Computed values

compound	symmetry	method	result
Sc3SbTe3	P21/m	r2SCAN	unit-cell volume (14 atoms) 410.5 Å³
MgO6SbV	#8	HSE06	unit-cell volume 210.6 Å³; number of atoms in the cell 18